| compound | symmetry | functional | result |
|---|---|---|---|
| ScIr$_{4}$Zn$_{3}$ | Im-3m | r²SCAN | cell volume 227.2 Å³; number of formula units Z 2; volume per atom 14.20 Å³ |
| Fe$_{3}$SnGe | R3m | GGA-PBE | cell volume (hexagonal axes) 449.5 Å³; number of formula units Z 6 |
| Li$_{3}$CrO$_{4}$ | Pmn2$_{1}$ | r2SCAN+U | cell volume 166.1 Å³; number of formula units Z 2; volume per atom 10.38 Å³ |
| BaCa$_{4}$Te$_{5}$ | C2/m | r2SCAN+rVV10 | cell volume 682.4 Å³; number of formula units Z 2; volume per atom 34.12 Å³ |
| CrPt$_{5}$ | Cmmm | r²SCAN | cell volume (12 atoms) 179.8 Å³ |
| L10 Ni$_{2}$FeGa | - | r²SCAN | cell volume 93.28 Å³; number of atoms in the cell 8; volume per atom 11.66 Å³ |
| Cu$_{4}$Sn$_{4}$AsP$_{3}$ | P-43m | GGA-PBE | cell volume 256.3 Å³; number of formula units Z 1 |
| Gd2HgO4 | P-3m1 | HSE | cell volume 116.2 Å³; number of formula units Z 1 |
| cubic Ni3US4 | Pm-3n | r²SCAN | cell volume (Z = 2) 257.6 Å³ |
| NaTl3Np2S6 | C2/m | r2SCAN+rVV10 | cell volume 625.9 Å³; number of atoms in the cell 24; volume per atom 26.08 Å³ |
| ScZrRh$_{2}$ | P4/mmm | r²SCAN | cell volume 68.68 Å³; number of atoms in the cell 4 |
| NaAuF$_{6}$ | R-3 | BEEF-vdW | cell volume (hexagonal axes, Z = 3) 348.9 Å³ |
| Cu$_{3}$Ge$_{15}$O$_{26}$ | Pm | GGA-PBEsol | cell volume (44 atoms) 452.8 Å³ |
| CaPt$_{5}$ | P6/mmm | PET-OMAD-S (machine-learned potential) | cell volume 106.8 Å³; number of atoms in the cell 6; volume per atom 17.79 Å³ |
| ordered Na$_{0.5}$Li$_{0.5}$InTe$_{2}$ | I-4 | mBEEF | cell volume 576.4 Å³; number of atoms in the cell 16 |
| CsSbF$_{6}$ | Fm-3m | HSE | cell volume (Z = 4) 948.5 Å³; volume per atom 29.64 Å³ |
| Th$_{2}$SnC$_{2}$ | C2/c | r²SCAN | cell volume (20 atoms) 442.4 Å³; volume per atom 22.12 Å³ |
| In$_{4}$Te$_{3}$Se | P2/c | r2SCAN+rVV10 | cell volume 454.4 Å³; number of formula units Z 2 |
| CuPt-ordered InP$_{0.5}$As$_{0.5}$ | - | GGA-PBEsol | cell volume (hexagonal axes, 12 atoms) 319.7 Å³; volume per atom 26.64 Å³ |
| ZrGeSiO6 | P2 | GGA-PBEsol | cell volume 164.3 Å³; number of atoms in the cell 9 |
| LaYAl$_{2}$ | P4/mmm | HISS | cell volume 101.4 Å³; number of atoms in the cell 4 |
| Heusler NbNi$_{2}$Sn | - | r2SCAN+rVV10 | cell volume 230.3 Å³; number of atoms in the cell 16; volume per atom 14.39 Å³ |
| K$_{3}$SbS$_{4}$ | I-43m | SevenNet-l3i5 (machine-learned potential) | cell volume (Z = 2) 488.8 Å³ |
| ZrNbN$_{2}$ | P3m1 | PET-MAD-S 1.6 (machine-learned potential) | cell volume (4 atoms) 57.46 Å³; volume per atom 14.37 Å³ |
| GeTe | P63mc | r2SCAN+D4 | cell volume 118.5 Å³; number of atoms in the cell 4 |
| Bi$_{8}$VSb$_{7}$O$_{32}$ | P-1 | r²SCAN | cell volume (48 atoms) 626.4 Å³; volume per atom 13.05 Å³ |
| ordered Mg$_{0.25}$Zn$_{0.75}$O | P3m1 | PET-OMAD-S (machine-learned potential) | cell volume (8 atoms) 94.70 Å³ |
| TbY$_{2}$AuZn$_{2}$ | P-3m1 | HSE12 | cell volume (Z = 1) 139.6 Å³ |
| ScIn$_{2}$N$_{3}$ | P3m1 | GGA-PBEsol | cell volume (6 atoms) 90.31 Å³ |
| MgAgCl$_{3}$ | R-3 | PET-OMAD-S (machine-learned potential) | cell volume (hexagonal axes, 30 atoms) 647.3 Å³ |
| LiAsSe | P2$_{1}$/m | r²SCAN | cell volume (Z = 2) 138.7 Å³ |
| CdGeP$_{2}$ chalcopyrite | - | PET-MAD-S 1.6+D3(BJ) (machine-learned potential) | cell volume 354.3 Å³; number of atoms in the cell 16 |